Simulation summary

P-62m TaN(11-20) on Pm-3m SrTiO3(100) / r2SCAN+rVV10 / shortest nearest-neighbour distance across the interface: 1.91 Å
alpha-ZrSi in Pnma / DFT-r2SCAN / Vzz at the Zr nucleus: -1.46 ×10²¹ V/m² / zirconium electric field gradient (EFG) asymmetry parameter: 0.18 / abs(CQ) for Zr: 6.20 MHz / highest Zr NQR frequency: 1.85 MHz / Vzz at the Si nucleus: -1.95 ×10²¹ V/m² / silicon electric field gradient (EFG) asymmetry parameter: 0.03